* tetragonal CaRhCoP$_2$ (calcium rhodium cobalt phosphide) (I$\bar{4}$m2): PET-OMat-S (machine-learned potential) cell volume 150.7 Å³, number of formula units Z 2
* tetragonal NaY$_{13}$Mg$_4$Zr$_2$Re$_2$Rh$_{18}$ (P4/mmm): r2SCAN volume of the unit cell (Z = 1) 746.8 Å³